## B₃Co₁₀Sb [Fm3̄m]
r²SCAN results
computed band gap with spin-orbit coupling: 0.00 eV

## cobalt iridium telluride Co₃IrTe₈ [C2/m]
HSE06 results
computed band gap with spin-orbit coupling: 0.00 eV

## Hf-Fe-Co compound Hf₆Fe₅Co [Immm]
r²SCAN results
computed band gap with spin-orbit coupling: 0.00 eV

## copper antimonide Cu₈Sb [I4/mmm]
r²SCAN results
computed band gap with spin-orbit coupling: 0.00 eV

## ZnSn₀.₁₂₅Ge₀.₈₇₅P₂ [I4̄2d], statistically disordered mixed crystal
HSE06 results
computed band gap with spin-orbit coupling: 1.87 eV
computed least direct gap: 2.09 eV
computed gap bowing: 0.19 eV

## Sr2BiTe [Cmcm]
HSE06 results
computed band gap with spin-orbit coupling: 0.00 eV

## Cu2Au2Si [Fmm2]
HSE06 results
computed band gap with spin-orbit coupling: 0.00 eV

## Mn-Fe-Pt compound MnFePt₂ [Cmmm]
r²SCAN results
computed band gap with spin-orbit coupling: 0.00 eV

## Ba-Au-In compound Ba₂AuIn₁₂ [P4/nbm]
r²SCAN results
computed band gap with spin-orbit coupling: 0.00 eV

## niobium platinum selenide NbPtSe₄ [Cm]
r2SCAN+rVV10 results
computed band gap with spin-orbit coupling: 0.00 eV

## Nb-Fe-Ir-Zn compound NbFeIrZn [F4̄3m]
r²SCAN results
computed band gap with spin-orbit coupling: 0.00 eV

## Hf4Mn3Ni [P2/m]
r²SCAN results
computed band gap with spin-orbit coupling: 0.00 eV